{"compound": "COTe", "space_group": "R3m", "system": "under 2 GPa pressure", "method": "HSE06+D3", "remark": "without LO-TO splitting", "ω_max(Γ) [cm⁻¹]": 2018}
{"compound": "C14H12N4O2S", "space_group": "P-1", "method": "r2SCAN+rVV10", "E above hull [meV atom⁻¹]": 265, "E_coh per atom [eV per atom]": 5.04, "density [g cm⁻³]": 1.53}
{"compound": "K6WP4", "space_group": "P63mc", "method": "r2SCAN+rVV10", "K 3p PDOS per atom integrated over occupied states": 6.0, "potassium 3p band centre (filled states only, valence band top at zero) [eV]": -14.32, "W 5d PDOS per atom integrated over occupied states": 4.8, "P 3p PDOS per atom integrated over occupied states": 4.3, "phosphorus 3p band centre (filled states only, valence band top at zero) [eV]": -1.36}
{"compound": "Mn2GaAl", "space_group": "P4/mmm", "method": "r²SCAN", "heat of formation [eV per atom]": -0.3}